r²SCAN run on orthorhombic LaMg6Zn6 (space group Immm) finished: unit cell volume = 489.1 Å³, number of formula units Z = 2
GGA-PBEsol run on monoclinic AlNb2MoW2 (space group C2/m) finished: cell volume V (Z = 4) = 384.6 Å³
PET-OMat-S (machine-learned potential) run on In2GaP3 (space group P3m1) finished: unit cell volume = 147.5 Å³, number of atoms in the cell = 6, volume per atom = 24.58 Å³
r²SCAN run on Mg8Cu (space group I4/mmm) finished: cell volume V (Z = 2) = 372.2 Å³
HSE run on cubic SrPb3 (space group Pm-3m) finished: unit-cell volume (4 atoms) = 125.0 Å³
PET-OMat-S (machine-learned potential) run on FeZrF6 (space group Fm-3m) finished: volume of the conventional unit cell = 556.3 Å³, number of atoms in the cell = 32, volume per atom = 17.38 Å³
r²SCAN run on monoclinic Cu3BrF4 (space group C2/c) finished: cell volume (Z = 4) = 447.0 Å³
HSE run on hexagonal BaPb2Br3I3 (space group P-6) finished: volume of the unit cell (Z = 1) = 307.0 Å³
GFN1-xTB (tight binding) run on HfSi2N4 (space group I-42d) (remark: doubtful: it relaxed to a cell whose proportions differ from the given one's by over 8%) finished: volume of the conventional unit cell = 323.6 Å³, number of formula units Z = 4, volume per atom = 11.56 Å³
rev-vdW-DF2 run on orthorhombic YTeI (space group Pmmn) finished: unit cell volume (6 atoms) = 226.3 Å³, volume per atom = 37.72 Å³
r²SCAN run on Nb4GaO8 (space group F-43m) finished: volume of the conventional unit cell = 619.5 Å³, number of formula units Z = 4
WC run on monoclinic Cd3ZnS2Te2 (space group Pm) finished: volume of the conventional unit cell = 225.9 Å³, number of formula units Z = 1
r²SCAN run on rhombohedral TaPd3 (space group R-3m) finished: unit cell volume (hexagonal axes) = 183.4 Å³, number of atoms in the cell = 12
r2SCAN+rVV10 run on tetragonal WPt5Zn4 (space group P4/mmm) finished: unit-cell volume (Z = 1) = 142.4 Å³
MACE-MPA-0 (machine-learned potential) run on Ba3CaAs2O (space group P4/mmm) finished: unit cell volume (Z = 1) = 257.3 Å³, volume per atom = 36.75 Å³
GGA-PBEsol run on tetragonal TiRuCu (space group I4mm) finished: conventional cell volume = 81.34 Å³, number of formula units Z = 2, volume per atom = 13.56 Å³
r²SCAN run on hexagonal Zr6CoAs2 (space group P-62m) finished: volume of the conventional unit cell (9 atoms) = 174.2 Å³
r²SCAN run on trigonal Zr3C2Br2 (space group P-3m1) finished: conventional cell volume = 258.4 Å³, number of atoms in the cell = 14, volume per atom = 18.46 Å³
r²SCAN run on trigonal MoRh2B2 (space group P3_1) finished: cell volume V = 163.7 Å³, number of atoms in the cell = 15
r2SCAN+U run on AgVO3 (space group Pnma) finished: unit-cell volume (Z = 4) = 289.2 Å³
EAM (force field) run on Mo3Ag (space group Cmmm) finished: cell volume V = 130.1 Å³, number of formula units Z = 2
r²SCAN run on monoclinic HoErY2N4 (space group P2/m) finished: volume of the conventional unit cell = 115.2 Å³, number of atoms in the cell = 8
HSEsol run on monoclinic MoCrAsP3 (space group Cm) finished: unit cell volume = 163.4 Å³, number of formula units Z = 2, volume per atom = 13.61 Å³
MACE-MPA-0 (machine-learned potential) run on orthorhombic MgHg4Zn2Te7 (space group Imm2) finished: cell volume V (28 atoms) = 967.9 Å³